DFT results

Ca2CuAl (Amm2) by DFT (r2SCAN) → 450 nm reflectance 61 %, 550 nm reflectance 60 %, 633 nm reflectance 64 %, 650 nm reflectance 67 %